Calculated properties

Compound	Symmetry	Theory	Remark	Result
hexagonal Ca₄Nb₂Se₉	#176	MACE-MPA-0 (machine-learned potential)	-	unit-cell volume (30 atoms) 858.9 Å³; volume per atom 28.63 Å³
RbAu5	P6/mmm	r2SCAN+rVV10	-	unit-cell volume (Z = 1) 129.0 Å³; volume per atom 21.50 Å³
tetragonal CuHf₄Rh	#123	GGA-PBEsol	-	unit-cell volume (Z = 1) 109.2 Å³; volume per atom 18.20 Å³
A15 SbV₃	-	HSE	-	unit-cell volume 115.9 Å³; number of atoms in the cell 8
hexagonal Al₂Sb₃Sc	#187	PET-OMAD-S (machine-learned potential)	-	unit-cell volume 141.1 Å³; number of formula units Z 1; volume per atom 23.51 Å³
orthorhombic MgO₅Zn₄	#36	r²SCAN	-	unit-cell volume 472.4 Å³; number of atoms in the cell 40; volume per atom 11.81 Å³
orthorhombic Al₂BiLaO₆	#44	GGA-PBEsol	-	unit-cell volume 215.9 Å³; number of atoms in the cell 20
orthorhombic As₃B₂In	#44	GGA-PBEsol	doubtful: it relaxed to a cell whose proportions differ from the given one's by over 8%	unit-cell volume 209.6 Å³; number of formula units Z 2
orthorhombic KPbPd₂	#59	r²SCAN	-	unit-cell volume 216.1 Å³; number of atoms in the cell 8; volume per atom 27.01 Å³
monoclinic GaMg	#12	GGA-PBEsol	-	unit-cell volume (8 atoms) 151.2 Å³
monoclinic F₅NiSr	#12	r2SCAN+U	-	unit-cell volume 173.0 Å³; number of atoms in the cell 14; volume per atom 12.36 Å³
orthorhombic AgAl₂Cu₂Pt₃	#47	DFT-LDA	-	unit-cell volume (Z = 1) 108.6 Å³; volume per atom 13.57 Å³
alpha-KNO₃	#62	GGA-PBE	-	unit-cell volume (20 atoms) 333.0 Å³
CoCuIn	P3m1	GGA-PBE	-	unit-cell volume 86.78 Å³; number of formula units Z 2; volume per atom 14.46 Å³
monoclinic LuMg₃N₃O₃Ti₂	#12	SevenNet-0 (machine-learned potential)	-	unit-cell volume 251.7 Å³; number of formula units Z 2; volume per atom 10.49 Å³
rock-salt CZr	#225	DFT-LDA	-	unit-cell volume 100.0 Å³; number of atoms in the cell 8
rhombohedral NZr₃	#167	r²SCAN	-	unit-cell volume (hexagonal axes, 24 atoms) 438.0 Å³; volume per atom 18.25 Å³
YSb2	P4/nmm	PET-OMat-S (machine-learned potential)	-	unit-cell volume 167.5 Å³; number of formula units Z 2
orthorhombic SiSr	#63	r²SCAN	-	unit-cell volume 221.5 Å³; number of formula units Z 4; volume per atom 27.68 Å³
wurtzite CdTe	-	MACE-MPA-0 (machine-learned potential)	-	unit-cell volume 147.4 Å³; number of formula units Z 2; volume per atom 36.86 Å³
orthorhombic Bi₂CdSr₂	#36	GGA-PBEsol	-	unit-cell volume 683.1 Å³; number of formula units Z 4
triclinic AsP₃	#2	rVV10	-	unit-cell volume 172.5 Å³; number of formula units Z 2; volume per atom 21.56 Å³
rhombohedral AuIO₂Sr₂	#166	r²SCAN	-	unit-cell volume (hexagonal axes, Z = 3) 447.5 Å³
tetragonal InIr₃	#139	vdW-DF-cx	-	unit-cell volume (Z = 2) 122.8 Å³
hexagonal AuLaSn	#186	PET-MAD-S 1.6 (machine-learned potential)	-	unit-cell volume (6 atoms) 159.6 Å³; volume per atom 26.60 Å³
tetragonal LiO₂Tl	#141	r²SCAN	-	unit-cell volume (16 atoms) 191.4 Å³
SrSn3S4	R3	r2SCAN+rVV10	-	unit-cell volume (hexagonal axes, 24 atoms) 633.8 Å³
rhombohedral Co₃Fe₂Mn₂	#160	GGA-PBEsol	-	unit-cell volume (hexagonal axes, Z = 3) 219.8 Å³; volume per atom 10.47 Å³
RbKAl2H8	Cmmm	rVV10	-	unit-cell volume 291.2 Å³; number of formula units Z 2
Ca3PbSe4	P4/mmm	PET-OMat-S (machine-learned potential)	-	unit-cell volume 220.4 Å³; number of formula units Z 1; volume per atom 27.54 Å³
orthorhombic CoScSi₃	#65	r²SCAN	-	unit-cell volume (20 atoms) 301.0 Å³
monoclinic S₄SeTaTeZr₂	#8	HSE06+D3(BJ)	-	unit-cell volume (Z = 2) 392.8 Å³